Calculated properties

CaSi on O-terminated diamond(111) | DFT (r2SCAN) | specific interface energy γ_i -5.95 J m⁻²
Be in contact with Ge(001) | DFT (r2SCAN) | specific interface energy γ_i 1.57 J m⁻²